Simulation summary

crystal & space group & method & remark & result \\
\hline
tetragonal AlAuTi2 & I4/mmm, No. 139 & DFT-r2SCAN & - & unit-cell volume (Z = 2) 130.6 Å³ \\
tetragonal Ni2PtFe & I4/mmm, No. 139 & PET-OMat-S (machine-learned potential) & - & conventional cell volume 95.40 Å³; number of formula units Z 2 \\
monoclinic SnZn2Sc2 & C2/m, No. 12 & DFT-r2SCAN & - & volume of the unit cell 191.8 Å³; number of atoms in the cell 10 \\
Sn3Ge3Si4 & Imm2 & PET-OMAD-S (machine-learned potential) & - & cell volume V (20 atoms) 496.4 Å³ \\
orthorhombic Al3Zn3Ti2 & Pmmm, No. 47 & DFT-r2SCAN & - & unit-cell volume 119.2 Å³; number of formula units Z 1 \\
tetragonal Ni8MoCr & P4/m, No. 83 & optB88-vdW & - & unit-cell volume (Z = 1) 112.2 Å³ \\
tetragonal Zn2Nb & I4/mmm, No. 139 & rev-vdW-DF2 & - & cell volume V 91.87 Å³; number of atoms in the cell 6 \\
hexagonal AuYP & P-6m2, No. 187 & DFT-PBEsol & - & cell volume V (Z = 1) 58.15 Å³ \\
tetragonal Si2C3 & I-4m2, No. 119 & DFT-r2SCAN & - & cell volume 188.3 Å³; number of formula units Z 4 \\
rhombohedral Al4RhIr2 & R-3m, No. 166 & N12 & - & unit cell volume (hexagonal axes) 305.5 Å³; number of formula units Z 3 \\
tetragonal SnIn4Au3 & P4mm, No. 99 & DFT-PBEsol & - & unit cell volume 174.0 Å³; number of formula units Z 1 \\
cubic MoWO6 & Fm-3m, No. 225 & DFT-PBE & doubtful: the cell isn't fully relaxed & volume of the unit cell 447.0 Å³; number of atoms in the cell 32 \\
orthorhombic AlGa2As3 & Imm2, No. 44 & DFT-r2SCAN & - & conventional cell volume (12 atoms) 273.6 Å³ \\
rhombohedral IrSrF6 & R-3, No. 148 & DFT-r2SCAN & - & cell volume (hexagonal axes, Z = 3) 383.0 Å³ \\
monoclinic C12H14Cl2 & P2_1/c, No. 14 & r2SCAN+rVV10 & - & unit cell volume (56 atoms) 511.3 Å³; volume per atom 9.130 Å³ \\
monoclinic NbTlO4 & P2/c, No. 13 & DFT-HSE06 & - & unit cell volume 152.4 Å³; number of formula units Z 2 \\